First-principles data

Task: estimate the SevenNet-l3i5 (machine-learned potential) result for intermetallic Mn2Mo (C2/m, #12).
Answer: conventional cell volume (Z = 4) 151.1 Å³ and volume per atom 12.59 Å³

Task: estimate the PBEsol result for calcium subnitride (R-3m, #166).
Answer: conventional cell volume (hexagonal axes, 9 atoms) 208.6 Å³

Task: estimate the PBEsol result for CuAsSe2 (R3m, #160).
Answer: conventional cell volume (hexagonal axes) 277.0 Å³, number of formula units Z 3 and volume per atom 23.08 Å³

Q: What does PBE give for ordered Zr0.5Ti0.5O2 (I41md, #109)?
A: The conventional cell volume (24 atoms) is 285.0 Å³.

Q: What does PBE give for tungsten dodecaboride (Fm-3m, #225)?
A: The conventional cell volume (52 atoms) is 393.6 Å³.

Q: What does r2SCAN give for intermetallic SrPd2Pb2 (I4/mmm, #139)?
A: The conventional cell volume (Z = 2) is 259.3 Å³ and the volume per atom is 25.93 Å³.

Task: estimate the r2SCAN result for Rh6ScGeP3 (P-6, #174).
Answer: conventional cell volume 158.2 Å³, number of atoms in the cell 11 and volume per atom 14.38 Å³

Task: estimate the r2SCAN result for Nd2La2O4Se3 (Amm2, #38).
Answer: conventional cell volume (Z = 2) 453.2 Å³

Task: estimate the rVV10 result for Sn4Te3SeH4I4 (R3m, #160).
Answer: conventional cell volume (hexagonal axes, Z = 3) 1313 Å³ and volume per atom 27.36 Å³

Q: What does PBEsol give for ordered Hf0.25Ti0.75O2 (Cmmm, #65)?
A: The conventional cell volume (24 atoms) is 229.0 Å³ and the volume per atom is 9.543 Å³.

Task: estimate the r2SCAN result for the cesium molybdenum nitride Cs10Mo6N15 (R-3c, #167).
Answer: conventional cell volume (hexagonal axes) 4300 Å³, number of atoms in the cell 186 and volume per atom 23.12 Å³

Task: estimate the r2SCAN result for Ga4AlP3As2 (F222).
Answer: conventional cell volume 849.1 Å³ and number of formula units Z 4

Q: What does r²SCAN+rVV10 give for BiBF6 (P21, #4)?
A: The conventional cell volume is 203.8 Å³ and the number of formula units Z is 2.

Task: estimate the MACE-MPA-0+D3(BJ) (machine-learned potential) result for BiSbSeTe2 (P21/m, #11).
Answer: conventional cell volume 311.1 Å³, number of atoms in the cell 10 and volume per atom 31.11 Å³

Task: estimate the EAM (force field) result for Mo2Co3 (R-3m).
Answer: conventional cell volume (hexagonal axes, Z = 3) 199.3 Å³

Task: estimate the LDA result for high quartz (silicon(IV) oxide).
Answer: conventional cell volume (Z = 3) 120.4 Å³